Computed values

B2 Na1 Pt3 (No. 191) by r2SCAN => magnetization M 0.00 μB per atom
ordered Na1.5Li1.5AlF6 (No. 230) by r2SCAN => magnetization M 0.00 μB per atom
Cs11 F11 Hg4 Te4 (No. 160) by rev-vdW-DF2 => magnetization M 0.00 μB per atom
K2SnO2 (Pbcn) by r²SCAN+rVV10 => magnetization M 0.00 μB per atom